| Formula | Space group | Theory | Remark | ΔH_f [eV/atom] |
|---|---|---|---|---|
| Co3Cu7 intermetallic | C2/m, #12 | DFT-r2SCAN | doubtful: it includes the strain energy of another functional's geometry | 0.15 |